Simulation summary

CsRbPbSnBi2 (P212121) by HSE -> calculated band gap 1.31 eV
Ca1 Co3 O12 Rh4 (Im3̄) by HSE -> calculated band gap 0.00 eV
Bi1 La1 O3 (P3̄m1) by DD-r2SCANH -> calculated band gap 3.84 eV
Cu1 Mn1 Pt1 (Pmm2) by r²SCAN -> calculated band gap 0.00 eV
C₁₄H₁₄CdCl₂N₂O (P1̄) by r2SCAN+rVV10 -> calculated band gap 2.09 eV
Ag1 Pd5 (C2/m) by HSE -> calculated band gap 0.00 eV
Co1 Fe1 Ir2 Nb2 Zn2 (P4̄m2) by r²SCAN -> calculated band gap 0.00 eV
ordered Zr₀.₅Ti₀.₅Se₂ (P2/m), -1% uniaxial strain along [010] by vdW-DF3-opt2 -> calculated band gap 0.00 eV
ordered Sr₁.₅Ca₀.₅Pt₃Cu (R3m) by r²SCAN -> calculated band gap 0.00 eV
zinc silicon nitride (R3̄m), +0.5% uniaxial strain along [11-20] by DSH -> calculated band gap 3.95 eV
As1 F1 Mg2 (P2₁/m) by HSE -> calculated band gap 0.76 eV
O8 Rh1 S1 Se1 (Cm), at 8 GPa by vdW-DF-C09 -> calculated band gap 0.00 eV
Ir1 Pt1 Ru1 Ti1 (Pmmm) by r²SCAN -> calculated band gap 0.00 eV
Hg3CdS4 (I-42m) by GW (G₀W₀@HSE06) -> calculated band gap 1.05 eV
ordered Mg₀.₄Zn₀.₆S₀.₆Te₀.₄ (R3m), +1% uniaxial strain along [1-100] by HSE -> calculated band gap 1.53 eV
Ca8 Co1 Mn15 Sb16 (Cm) by r2SCANh -> calculated band gap 0.65 eV